r2SCAN predicts that Ti4HgGaN2 (P-6m2, No. 187) has an energy above the ground-state hull of 4 meV atom⁻¹, a cohesion energy of 5.18 eV/atom, a density of states at the Fermi level of 0.45 per eV per atom, a Sommerfeld parameter γ from the bare DOS at EF of 8.40 mJ/(mol K²), a mass density of 7.53 g/cm³ and a SOC-corrected formation energy of -1.245 eV/atom.